Formula & Space group & Method & Remark & Result \\
\hline
monoclinic samaria & - & rev-vdW-DF2 & - & unit cell volume (Z = 6) 448.8 Å³ \\
C16H15N3O & P21 & r2SCAN+rVV10 & - & volume of the unit cell (Z = 2) 630.7 Å³; volume per atom 9.010 Å³ \\
Cu$_{2}$ReCl$_{6}$ & No. 14 & r2SCAN+rVV10 & - & volume of the conventional unit cell (18 atoms) 383.9 Å³ \\
SrCd$_{2}$P$_{2}$ & No. 164 & r²SCAN & - & volume of the conventional unit cell 119.9 Å³; number of formula units Z 1; volume per atom 23.99 Å³ \\
SrAg2GaZn & Imm2 & GGA-PBEsol & - & cell volume 212.8 Å³; number of atoms in the cell 10 \\
ordered In$_{0.75}$Ga$_{0.25}$Sb & No. 215 & PW91 & - & unit-cell volume 276.0 Å³; number of atoms in the cell 8 \\
La$_{2}$NiHfO$_{6}$ & No. 148 & HSE06 & not the ground state & unit cell volume (hexagonal axes, Z = 3) 388.7 Å³ \\
RbCu$_{2}$VS$_{4}$ & No. 40 & revPBE & - & unit cell volume (Z = 4) 818.6 Å³; volume per atom 25.58 Å³ \\